Computed values

SrPdGe2Si [I4mm] | r2SCAN | L* value: 74 | CIE a*: 5 | CIE 1976 b* coordinate: 0.00 | CIELAB chroma C*: 5
Pd5Sb2Sr [Immm, no. 71] | r2SCAN | L* value: 77 | CIE a*: -1 | CIE 1976 b* coordinate: 8 | CIELAB chroma C*: 8
YPdAl [Pnma] | r2SCAN | L* value: 80 | CIE a*: 0.00 | CIE 1976 b* coordinate: 4 | CIELAB chroma C*: 4
Ru3Si7Y [R-3c, no. 167] | r2SCAN | L* value: 72 | CIE a*: -1 | CIE 1976 b* coordinate: -2 | CIELAB chroma C*: 3